Within r2SCAN+rVV10, C₁₂H₁₂N₂O₃ in P1̄, #2 is found to have a C24 of 0.1 GPa, a C25 of -0.9 GPa, a C26 of -0.6 GPa, a C34 of 2.0 GPa, a C35 of -2.0 GPa and a C36 of 1.3 GPa.

Within r²SCAN, URh₂Ge₂ in P4/nmm, #129 is found to have a C11 of 221 GPa, a C12 of 98.8 GPa, a C13 of 131 GPa, a C33 of 211 GPa, a C44 of 40.3 GPa and a C66 of 47.2 GPa.

ScZrMn₄ in F4̄3m, #216 was studied in r²SCAN, where its C11 equals 162 GPa, its C12 equals 30.1 GPa and its C44 equals 84.0 GPa.

Within r²SCAN, Y₆SnAs₃S₂ in C2/m, #12 is found to have a C11 of 171 GPa, a C12 of 30.2 GPa, a C13 of 31.9 GPa, a C22 of 135 GPa, a C23 of 67.4 GPa and a C33 of 136 GPa.